- potassium palladium carbide (K2PdC2) (P-3m1, No. 164): DFT-HSE06 unit cell volume (Z = 1) 121.5 Å³